Calculated properties

| crystal | symmetry | functional | result |
|---|---|---|---|
| Nb₃Pt₃Rh₂ | Pmmm, orthorhombic | r²SCAN | orbital-resolved DOS at E_F for Nb 4d (eV⁻¹ per Nb atom) 0.79; orbital-resolved DOS at E_F for Rh 4d (eV⁻¹ per Rh atom) 0.60; orbital-resolved DOS at E_F for Pt 5d (eV⁻¹ per Pt atom) 0.36 |
| MnNi₂O₆Rh | R3, rhombohedral | r2SCAN+U | orbital-resolved DOS at E_F for Ni 3d (eV⁻¹ per Ni atom) 0.26; orbital-resolved DOS at E_F for Mn 3d (eV⁻¹ per Mn atom) 0.13; orbital-resolved DOS at E_F for Rh 4d (eV⁻¹ per Rh atom) 1.28; orbital-resolved DOS at E_F for O 2p (eV⁻¹ per O atom) 0.35 |
| Ge₃PdSc₂ | Cm, monoclinic | r²SCAN | orbital-resolved DOS at E_F for Sc 3d (eV⁻¹ per Sc atom) 0.85; orbital-resolved DOS at E_F for Pd 4d (eV⁻¹ per Pd atom) 0.23; orbital-resolved DOS at E_F for Ge 4s (eV⁻¹ per Ge atom) 0.048; orbital-resolved DOS at E_F for Ge 4p (eV⁻¹ per Ge atom) 0.32 |
| CaGeOSr₂ | P4/mmm, tetragonal | r²SCAN | orbital-resolved DOS at E_F for Sr 4d (eV⁻¹ per Sr atom) 0.008; orbital-resolved DOS at E_F for Ca 3d (eV⁻¹ per Ca atom) 0.010; orbital-resolved DOS at E_F for Ge 4s (eV⁻¹ per Ge atom) 0.00; orbital-resolved DOS at E_F for Ge 4p (eV⁻¹ per Ge atom) 0.014; orbital-resolved DOS at E_F for O 2p (eV⁻¹ per O atom) 0.00 |